Simulation summary

1. CaCu₂Zn (P6₃/mmc): r2SCAN unscreened Drude plasma energy 6.56 eV, smallest principal Drude plasma energy ħω_p 4.25 eV, lowest plasmon energy ħω_pl 4.24 eV, transparency window width above the plasmon energy 0.00 eV, Q_LSP (−ε′/ε″) at 633 nm 3.4, solar absorptivity of the opaque material 23 %